DFT results

Ge3 O9 Sb2 (P63/m), freestanding sheet, N = 2 layers by r2SCAN+D3(BJ) => cleavage energy E_cl 0.70 J m⁻²
WMo2S2Se4 (Cm), sheet, 2 layers by PBE+D3(BJ) => cleavage energy E_cl 0.57 J m⁻²
Ti2O3F (Amm2) by r2SCANh => calculated lowest direct bandgap 1.21 eV, density 4.12 g/cm^3; vs experiment: Ti2O3F (rutile, P42/mnm): density 4.26 g/cm³ (X-ray density, X-ray cell)
wurtzite SiC, at 4 gigapascals by r²SCAN => calculated electronic band gap 2.63 eV; vs experiment: SiC (2H, P63mc) at ambient pressure: band gap 3.2 eV